DFT results

GeNiO3(01-12) (space group R-3), terminated by O over O and NiGe / r2SCAN+U / on-site magnetic moment μ of the outermost Ni atoms 1.66 μB
chalcopyrite-type silver iron disulfide(101), terminated by half a layer of S over Fe / DFT-r2SCAN / on-site magnetic moment μ of the outermost Fe atoms 3.07 μB
CoTiO3 (space group R-3), (10-11) surface, ending in O over Co / r2SCAN+U / on-site magnetic moment μ of the outermost Co atoms 2.45 μB
Se4Ti3(110) (space group C2/m), terminated by Se over Ti and Se / DFT-r2SCAN / on-site magnetic moment μ of the outermost Ti atoms 0.38 μB
Sc4SeTe(001) (space group P2_1/m), terminated by Te over Sc / DFT-r2SCAN / on-site magnetic moment μ of the outermost Sc atoms 0.36 μB
Al2GdSi2(10-10) (space group P-3m1), terminated by half a layer of Gd over AlSi / DFT-r2SCAN / on-site magnetic moment μ of the outermost Gd atoms 7.18 μB
Cu2Lu2O5(100) (space group Pna2_1), terminated by half a layer of O over Cu, Lu, half a layer of O, O, 2 O, Lu, Cu, Cu, Lu, 2 O, O, 2 O, Lu, Cu, Cu, Lu, 2 O, O, 2 O, Lu, Cu, Cu, Lu, 2 O and O / DFT-r2SCAN / on-site magnetic moment μ of the outermost Cu atoms 0.54 μB
B4MoPu(100) (space group Pbam), terminated by B over PuMoB2 / DFT-r2SCAN / on-site magnetic moment μ of the outermost Pu atoms 4.77 μB
AsMoO6Sr(2-1-12) (space group P312), terminated by O over O, O and SrMoAs / r2SCAN+U / on-site magnetic moment μ of the outermost Mo atoms 0.00 μB
La3Mn4Sn4(100) (space group Immm), terminated by La3Mn4Sn4 over La3Mn4Sn4 / DFT-r2SCAN / on-site magnetic moment μ of the outermost Mn atoms 4.21 μB
monoclinic wolframite-type cupric tungstate(110) (space group P2/c), terminated by O over O / DFT-r2SCAN / on-site magnetic moment μ of the outermost Cu atoms 0.65 μB
Ca5Ir3O12(10-10) (space group P-62m), terminated by O over O and CaIr / DFT-r2SCAN / on-site magnetic moment μ of the outermost Ir atoms 0.76 μB
B4Fe3(112) (space group Immm), terminated by B over FeB / DFT-r2SCAN / on-site magnetic moment μ of the outermost Fe atoms 2.40 μB
LuFe2Si2 (space group I4/mmm), (101) surface, ending in half a plane of Lu over Fe / DFT-r2SCAN / on-site magnetic moment μ of the outermost Fe atoms 2.44 μB
rokühnite (FeCl2·2H2O), (010) slab, terminated by 2 H over O and FeCl2 / r2SCAN+U+rVV10 / on-site magnetic moment μ of the outermost Fe atoms 3.41 μB
VPt (space group P4/mmm), (101) surface, ending in VPt over VPt / DFT-r2SCAN / on-site magnetic moment μ of the outermost V atoms 1.77 μB
Ni8Pd (space group I4/mmm), (301) surface, ending in Ni8Pd over Ni8Pd / DFT-r2SCAN / on-site magnetic moment μ of the outermost Ni atoms 0.90 μB
CCrHf(10-10) (space group P-62m), terminated by Hf over C / DFT-r2SCAN / on-site magnetic moment μ of the outermost Cr atoms 2.71 μB
BiGd6O12(21-34) (space group R-3), terminated by GdO3 over Gd4BiO6 / DFT-r2SCAN / on-site magnetic moment μ of the outermost Gd atoms 6.76 μB
molysite (iron trichloride), (10-14) slab, terminated by FeCl2 over Cl / r2SCAN+U+rVV10 / on-site magnetic moment μ of the outermost Fe atoms 3.85 μB
Cu(OH)F (copper(II) hydroxyfluoride) (space group P2_1/c), (010) slab, terminated by CuF over OH / r2SCAN+rVV10 / on-site magnetic moment μ of the outermost Cu atoms 0.64 μB
NpBe13 (space group Fm-3c), (100) surface, ending in half a plane of Np over 2 Be / DFT-r2SCAN / on-site magnetic moment μ of the outermost Np atoms 3.85 μB
RhYb(100) (space group Pm-3m), terminated by half a layer of Yb over Rh / DFT-r2SCAN / on-site magnetic moment μ of the outermost Yb atoms 0.34 μB
rhombohedral lanthanum nickel manganese oxide(11-20) (space group R-3), terminated by O over O and O / r2SCAN+U / on-site magnetic moment μ of the outermost Ni atoms 1.62 μB / on-site magnetic moment μ of the outermost Mn atoms 2.61 μB